Computed values

SCAN run on cubic Cs3RbBr4 [Im-3m, No. 229] finished: conventional cell volume = 621.4 Å³, number of formula units Z = 2, volume per atom = 38.84 Å³
MACE-MPA-0 (machine-learned potential) run on L12 TiNi3 [Pm-3m] finished: conventional cell volume (4 atoms) = 47.03 Å³
MACE-MPA-0 (machine-learned potential) run on SnSi3O8 [C2/m] finished: conventional cell volume (24 atoms) = 218.6 Å³, volume per atom = 9.107 Å³
rigid-ion Morse (force field) run on alpha-cristobalite SiO2 finished: conventional cell volume (Z = 4) = 159.7 Å³
SevenNet-l3i5 (machine-learned potential) run on B3 HfN finished: conventional cell volume = 118.3 Å³, number of atoms in the cell = 8
PET-MAD-S 1.6 (machine-learned potential) run on orthorhombic AuAg9In2 [Cmmm, No. 65] finished: conventional cell volume = 433.6 Å³, number of formula units Z = 2, volume per atom = 18.07 Å³
PET-MAD-S 1.6 (machine-learned potential) run on Ti2HfCN2 [Imm2] finished: conventional cell volume (12 atoms) = 126.6 Å³
r²SCAN run on orthorhombic ThPtZn [Pnma, No. 62] finished: conventional cell volume (12 atoms) = 250.0 Å³, volume per atom = 20.83 Å³
vdW-DF-cx run on monoclinic Mg3CdZn2O6 [Pm, No. 6] finished: conventional cell volume = 154.3 Å³, number of formula units Z = 1
r²SCAN run on orthorhombic KY4CoNi2C9 [Pmn21, No. 31] finished: conventional cell volume = 486.2 Å³, number of atoms in the cell = 34, volume per atom = 14.30 Å³
GAM run on orthorhombic CsRbGeCl3Br [Amm2, No. 38] finished: conventional cell volume = 1009 Å³, number of atoms in the cell = 28
PET-OMat-S (machine-learned potential) run on trigonal ordered MgS0.125Se0.875 [P3m1, No. 156] finished: conventional cell volume (16 atoms) = 423.1 Å³, volume per atom = 26.44 Å³
r²SCAN run on RbLiGeF6 [P312] finished: conventional cell volume = 138.7 Å³, number of atoms in the cell = 9, volume per atom = 15.41 Å³
PBE run on tetragonal ordered Sc0.5Al0.5N [P4/mmm, No. 123] finished: conventional cell volume = 40.69 Å³, number of atoms in the cell = 4
AM05 run on tetragonal InAlO3 [I4/mcm, No. 140] finished: conventional cell volume (Z = 4) = 199.1 Å³
PBEsol run on monoclinic Cd2Si2P3Sb [C2, No. 5] finished: conventional cell volume = 365.4 Å³, number of formula units Z = 2
r²SCAN run on orthorhombic Co2Zn2AlSn [Amm2, No. 38] finished: conventional cell volume (12 atoms) = 187.3 Å³, volume per atom = 15.61 Å³
r²SCAN run on Ti4InAs3 [P63/mmc] finished: conventional cell volume = 293.6 Å³, number of formula units Z = 2
CHGNet 0.3.0 (machine-learned potential) run on tetragonal TaNbTe8 [P422, No. 89] finished: conventional cell volume = 312.8 Å³, number of formula units Z = 1, volume per atom = 31.28 Å³
HSE06 run on SrNiO3 [Pm-3m] (remark: doubtful) finished: conventional cell volume = 55.47 Å³, number of atoms in the cell = 5
r²SCAN run on cubic NaYOsH6 [F-43m, No. 216] finished: conventional cell volume = 347.0 Å³, number of atoms in the cell = 36, volume per atom = 9.640 Å³
PET-OMat-S (machine-learned potential) run on orthorhombic Sn5Se3Te2 [Immm, No. 71] finished: conventional cell volume = 596.1 Å³, number of formula units Z = 2, volume per atom = 29.80 Å³
PBEsol run on Ag [Fm-3m] finished: conventional cell volume = 66.63 Å³, number of atoms in the cell = 4, volume per atom = 16.66 Å³
rigid-ion Morse (force field) run on rhombohedral ScFeO3 [R-3c, No. 167] finished: conventional cell volume (hexagonal axes) = 324.7 Å³, number of formula units Z = 6
r²SCAN+U run on trigonal Mg8Ni3O12 [P3112, No. 151] finished: conventional cell volume (69 atoms) = 654.1 Å³, volume per atom = 9.480 Å³
LDA run on 2H-MoTe2 [P63/mmc] finished: conventional cell volume = 145.2 Å³, number of atoms in the cell = 6, volume per atom = 24.19 Å³
HSE06+D3(BJ) run on triclinic PCl2Br [P1, No. 1] finished: conventional cell volume = 125.2 Å³, number of formula units Z = 1
r²SCAN run on tetragonal CrMnCo2 [P4/mmm, No. 123] finished: conventional cell volume = 47.80 Å³, number of atoms in the cell = 4
PBEsol run on tetragonal Zr4CoNi [I422, No. 97] finished: conventional cell volume (12 atoms) = 211.2 Å³
r²SCAN+rVV10 run on monoclinic CsInS2 [C2/c, No. 15] finished: conventional cell volume (64 atoms) = 2015 Å³
MACE-MPA-0+D3(BJ) (machine-learned potential) run on monoclinic Ca2HgO2I2 [C2/m, No. 12] finished: conventional cell volume (Z = 2) = 326.4 Å³
r²SCAN run on tetragonal CsIr10Zn4Al4As2 [P4/mmm, No. 123] finished: conventional cell volume (21 atoms) = 337.9 Å³